Within PET-OMat-S (machine-learned potential), ScTi4Al5 (space group P4/mmm, #123) is found to have a unit cell volume (10 atoms) of 167.9 Å³ and a volume per atom of 16.79 Å³.
La2Al2SeS3 (space group Pm) was studied in AM05, where its unit cell volume equals 170.5 Å³ and its number of formula units Z equals 1.
ZrNbN2 (space group P-6m2, #187) was studied in PET-MAD-S 1.6 (machine-learned potential), where its unit cell volume (4 atoms) equals 45.23 Å³ and its volume per atom equals 11.31 Å³.
Within r²SCAN+rVV10, Na3SeS2 (space group P-62m, #189) is found to have a unit cell volume of 277.8 Å³ and a number of atoms in the cell of 12.
Within r2SCAN meta-GGA, Co6In2SnSb (space group P-6m2) is found to have a unit cell volume of 159.4 Å³ and a number of formula units Z of 1.
TaNi2 (space group Fd-3m) was studied in r²SCAN+rVV10, where its unit cell volume equals 299.9 Å³ and its number of formula units Z equals 8.
La2O2Se (space group P-3m1, #164) was studied in r2SCAN meta-GGA, where its unit cell volume equals 104.0 Å³, its number of atoms in the cell equals 5 and its volume per atom equals 20.81 Å³.
Within r²SCAN+rVV10, RbLaCl4 (space group Pnma, #62) is found to have a unit cell volume (Z = 4) of 655.4 Å³.
ScInO3 (space group P63/mmc, #194) was studied in DFT (PBE), where its unit cell volume equals 132.3 Å³ and its number of atoms in the cell equals 10.
AlB3N4 (space group Imm2, #44) was studied in PBE+D3(BJ), where its unit cell volume equals 320.8 Å³, its number of atoms in the cell equals 32 and its volume per atom equals 10.03 Å³.
Within DFT (PBEsol), SrPbSn2O6 (space group P4/mmm, #123) is found to have a unit cell volume of 134.4 Å³ and a number of formula units Z of 1.
MoIr (space group R-3m, #166) was studied in DFT (PBE), where its unit cell volume (hexagonal axes, 6 atoms) equals 90.35 Å³ and its volume per atom equals 15.06 Å³.
half-Heusler LiZnN was studied in rev-vdW-DF2, where its unit cell volume (Z = 4) equals 117.1 Å³.
delafossite CuAlO2 (space group R-3m, #166) was studied in vdW-DF, where its unit cell volume (hexagonal axes, 12 atoms) equals 126.8 Å³.
Zn2TeS (space group P4/mmm, #123) was studied in DFT (PBEsol), where its unit cell volume equals 78.06 Å³, its number of formula units Z equals 1 and its volume per atom equals 19.52 Å³.
Within r2SCAN meta-GGA, AgIn3 (space group R-3m, #166) is found to have a unit cell volume (hexagonal axes, Z = 3) of 283.6 Å³ and a volume per atom of 23.63 Å³.
SrCa3Y2Hf8Cu3Te6 (space group Cmmm, #65) was studied in r2SCAN meta-GGA, where its unit cell volume equals 2374 Å³ and its number of atoms in the cell equals 92.
Within PET-OMAD-S (machine-learned potential), MgSiO3 post-perovskite is found to have a unit cell volume (20 atoms) of 163.8 Å³.
InGaO3 (space group C2/m) was studied in SevenNet-l3i5 (machine-learned potential), where its unit cell volume (Z = 4) equals 240.3 Å³.
IrPd3 (space group P21/m, #11) was studied in DFT (PBEsol), where its unit cell volume equals 115.3 Å³ and its number of atoms in the cell equals 8.
Within r²SCAN+rVV10, CuAuSe (space group P21/m) is found to have a unit cell volume (72 atoms) of 1345 Å³.
TiAl (space group Fd-3m) was studied in AM05, where its unit cell volume (Z = 8) equals 256.1 Å³ and its volume per atom equals 16.01 Å³.
Na2RuIrO6 (space group C2/m, #12) was studied in r²SCAN+rVV10, where its unit cell volume equals 218.6 Å³ and its number of atoms in the cell equals 20.
Within r2SCAN meta-GGA, KLaSe2 (space group R-3m, #166) is found to have a unit cell volume (hexagonal axes, 12 atoms) of 389.4 Å³ and a volume per atom of 32.45 Å³.